Calculated properties

Calculations on a H interstitial defect in 2H-molybdenum diselenide in P6_3/mmc, hexagonal with DFT-HSE06 (remark: The perfect crystal gains by a distortion that a defect or a carrier set off in another calculation, so it is probably unstable at 0 K, and these numbers are for the undistorted form) yield a (+/0) thermodynamic transition level above the valence band edge of 0.95 eV and a (+/0) thermodynamic transition level below the conduction band edge of 0.53 eV.
With MACE-MPA-0 (machine-learned potential), we obtain for V2SiO5 in I41/amd (-1.5% uniaxial strain along [001]) a lowest optical-branch frequency at the BZ center (negative for an imaginary mode) of 103.1 cm⁻¹.
Calculations on AuNi2InSb in P3m1 with r2SCAN+rVV10 yield an enthalpy of formation of -0.2 eV atom⁻¹.
With HSE06 + spin-orbit coupling, we obtain for YAgOTe in P4/nmm, tetragonal a n_i(900 K) of 6.2e+14 cm⁻³.